DFT results

PBEsol+DMFT gives Sc$_{2}$Fe$_{2}$CSn$_{2}$ (space group C2/m, No. 12) an electronic specific-heat coefficient γ of 71.89 mJ/(mol K²).
PBEsol+DMFT predicts that PtNi2Zn (space group I-4m2) has an electronic specific-heat coefficient γ of 29.492 mJ/(mol K²).
PBEsol+DMFT gives the (110) YTi$_{2}$Ru$_{3}$ surface (space group P4/mmm, No. 123) (4.4 Å film) an electronic specific-heat coefficient γ of 21.414 mJ/(mol K²).
PBEsol+DMFT predicts that the (11$\bar{2}$0) In$_{2}$CoNiSb$_{2}$ surface (space group R3m, No. 160) (4.3 Å film) has an electronic specific-heat coefficient γ of 18.630 mJ/(mol K²).
PBEsol+DMFT gives the (110) TiWCr$_{2}$N$_{2}$ surface (space group P4mm, No. 99) (4.1 Å film) an electronic specific-heat coefficient γ of 12.906 mJ/(mol K²).
PBEsol+DMFT gives Ti$_{2}$SeS (space group P$\bar{6}$m2, No. 187) (1 + 1 superlattice) an electronic specific-heat coefficient γ of 2.064 mJ/(mol K²).
PBEsol+DMFT gives IrRh2Te3S6 (space group C2/m) an electronic specific-heat coefficient γ of 8.12 mJ/(mol K²).
PBEsol+DMFT gives Ti$_{2}$WAl$_{2}$ (space group C2/m, No. 12) (at 15 GPa) an electronic specific-heat coefficient γ of 9.990 mJ/(mol K²).
PBEsol+DMFT gives V4SnB2Se (space group P-6m2) an electronic specific-heat coefficient γ of 13.032 mJ/(mol K²).
PBEsol+DMFT gives the (10$\bar{1}$0) La$_{2}$Rh$_{3}$Ge surface (space group P6$_{3}$/mmc, No. 194) (4.9 Å film) an electronic specific-heat coefficient γ of 24.876 mJ/(mol K²).
PBEsol+DMFT predicts that ScSbRu2O6 (space group C2/m) has an electronic specific-heat coefficient γ of 21.86 mJ/(mol K²).
PBEsol+DMFT predicts that Sc$_{5}$TiZn$_{6}$ (space group Immm, No. 71) (remark: doubtful: the result may owe much to the strain of another method's geometry) has an electronic specific-heat coefficient γ of 46.10 mJ/(mol K²).
PBEsol+DMFT gives A15 triniobium tin (Nb3Sn) (-1% biaxial strain in the (110) plane) an electronic specific-heat coefficient γ of 16.808 mJ/(mol K²). Measurements on unstrained Nb3Sn (A15, Pm-3n) find a Sommerfeld coefficient of 54.8 mJ/(mol K²).
PBEsol+DMFT gives A15 Ti$_{3}$Pd an electronic specific-heat coefficient γ of 20.844 mJ/(mol K²).
PBEsol+DMFT predicts that TiTaSi (space group I4/mmm, No. 139) has an electronic specific-heat coefficient γ of 4.095 mJ/(mol K²).
PBEsol+DMFT predicts that ZnCo2In (space group P4/mmm) has an electronic specific-heat coefficient γ of 8.876 mJ/(mol K²).
PBEsol+DMFT gives BaRh$_{3}$Zn$_{2}$ (space group P6/mmm, No. 191) (-1.2% biaxial strain in the (0001) plane) an electronic specific-heat coefficient γ of 12.684 mJ/(mol K²).
PBEsol+DMFT gives TiRhCoGa (space group F$\bar{4}$3m, No. 216) an electronic specific-heat coefficient γ of 15.820 mJ/(mol K²).
PBEsol+DMFT predicts that W$_{5}$Mn (space group Cmmm, No. 65) has an electronic specific-heat coefficient γ of 33.726 mJ/(mol K²).
PBEsol+DMFT predicts that Co$_{3}$PtNi$_{2}$ (space group P3m1, No. 156) has an electronic specific-heat coefficient γ of 97.20 mJ/(mol K²).
PBEsol+DMFT gives MoWCo$_{6}$ (space group Cmmm, No. 65) an electronic specific-heat coefficient γ of 50.904 mJ/(mol K²).
PBEsol+DMFT predicts that a (101) film of NbIr (about 9 Å thick) has an electronic specific-heat coefficient γ of 4.180 mJ/(mol K²).
PBEsol+DMFT predicts that BaVS3 (space group C2221) has an electronic specific-heat coefficient γ of 36.860 mJ/(mol K²).
PBEsol+DMFT predicts that Cu$_{7}$Co (space group Fm$\bar{3}$m, No. 225) (remark: not the ground state) has an electronic specific-heat coefficient γ of 48.472 mJ/(mol K²).